DFT results

TaN(10-10) [P-6m2]/AlInN2(010) [Pmc2_1] [wurtzite (10-10)] by r2SCAN+rVV10 => shortest distance across 1.93 Å, interface dipole 2.11 eV
ThN(110) [Fm-3m]/Zn2SnO4(100) [Imma] [spinel (110)] by r2SCAN+rVV10 => shortest distance across 1.91 Å, interface dipole -1.25 eV
CoGa(110) [Pm-3m]/Fe3Al2Si3(001) [P-1] by r2SCAN+rVV10 => shortest distance across 2.25 Å, interface dipole 0.50 eV
Hf2S(0001) [P6_3/mmc]/Nb2O5(100) [C2/c] by r2SCAN+rVV10 => shortest distance across 1.98 Å, interface dipole -0.75 eV
TiSi2(001) [Fddd]/InSe(0001) [R3m] by r2SCAN+rVV10 => shortest distance across 2.80 Å, interface dipole -0.60 eV
Ti2O3(0001) [R-3c]/MoSe2(0001) [P6_3/mmc] by r2SCAN+rVV10 => shortest distance across 2.51 Å
Pnma HfSi(001) on P21/m Y2S3(10-1) by r2SCAN+rVV10 => shortest distance across 2.42 Å, interface dipole 0.108 eV
Nb4O5(100) [P4_2/nmc]/Si2N2O(110) [Cmc2_1] by r2SCAN+rVV10 => shortest distance across 1.63 Å, interface dipole -0.31 eV
Cmcm TlI(010) on F-43m SiC(111)B by r2SCAN+rVV10 => shortest distance across 2.58 Å
PdCoO2(01-12) [R-3m]/ZnS(110) [F-43m], fit 3 by r2SCAN+rVV10 => shortest distance across 2.01 Å, interface dipole -0.0667 eV
I-42d SiO2(001) on Fd-3m Ge(111) by r2SCAN+rVV10 => shortest distance across 1.80 Å
W(110) [Pm-3n]/InGaSb2(112) [P-4m2] [zincblende (110)] by r2SCAN+rVV10 => shortest distance across 2.64 Å, interface dipole 0.305 eV
TmIn3(100) [Pm-3m]/BaS(100) [Fm-3m] by r2SCAN+rVV10 => shortest distance across 2.75 Å, interface dipole 1.52 eV
TiSi2(010) [Fddd]/C(100) [Fd-3m] by r2SCAN+rVV10 => shortest distance across 1.87 Å, interface dipole -0.826 eV
FePt(001) [P4/mmm]/KMgF3(100) [Pm-3m] by r2SCAN+rVV10 => shortest distance across 2.35 Å, interface dipole 1.91 eV
PdHg(110) [P4/mmm]/Lu2O3(110) [Ia-3] by r2SCAN+rVV10 => shortest distance across 2.27 Å, interface dipole 1.09 eV
SiO2(100) [P4_12_12]/HfO2(110) [Fm-3m] by r2SCAN+rVV10 => shortest distance across 1.62 Å
Si(111) [Fd-3m]/SiO2(101) [P4_12_12] by r2SCAN+rVV10 => shortest distance across 1.65 Å, interface dipole -2.19 eV
Ag(100) [Fm-3m]/BaO(100) [Fm-3m], fit 2 by r2SCAN+rVV10 => shortest distance across 2.68 Å, interface dipole 2.30 eV
Pt3Si(10-1) [C2/m]/LaSeF(10-10) [P6_3/mmc] by r2SCAN+rVV10 => shortest distance across 2.26 Å, interface dipole 1.03 eV
Mo2C(111) [Pbcn]/As2Te3(201) [C2/m] by r2SCAN+rVV10 => shortest distance across 2.47 Å, interface dipole -0.73 eV
Pn-3m SiC2N4(110) on I4/mmm Bi2O2Se(101) by r2SCAN+rVV10 => shortest distance across 2.55 Å
P63/mcm Ti5Si3(10-10) on I23 Bi12SiO20(110) by r2SCAN+rVV10 => shortest distance across 1.90 Å, interface dipole -0.92 eV
P21/c Co2Al9(101) on P-3m1 CaMg2As2(0001) by r2SCAN+rVV10 => shortest distance across 2.43 Å, interface dipole 1.27 eV
Pt(100) [Fm-3m]/ZnF2(101) [P4_2/mnm], fit 4 by r2SCAN+rVV10 => shortest distance across 2.20 Å, interface dipole -0.331 eV
PdCoO2(01-12) [R-3m]/MoO3(100) [Pnma] by r2SCAN+rVV10 => shortest distance across 1.91 Å, interface dipole -1.68 eV
Ti6O(0001) [P-31c]/CdF2(111) [Fm-3m] by r2SCAN+rVV10 => shortest distance across 1.99 Å, interface dipole 0.383 eV
Ag(100) [Fm-3m]/AgIn5Se8(001) [P-42m] by r2SCAN+rVV10 => shortest distance across 2.73 Å, interface dipole -0.358 eV
TiSi2(001) [Fddd]/BaSiF6(11-20) [R-3m] by r2SCAN+rVV10 => shortest distance across 2.19 Å, interface dipole 0.47 eV
SiO2(10-10) [P3_221]/Cr2O3(01-12) [R-3c] by r2SCAN+rVV10 => shortest distance across 1.66 Å
P63/mmc Re(0001) on Fm-3m Na2Te(111) by r2SCAN+rVV10 => shortest distance across 2.81 Å, interface dipole 3.20 eV
LiPd(10-10) [P-6m2]/CaS(100) [Fm-3m] by r2SCAN+rVV10 => shortest distance across 2.41 Å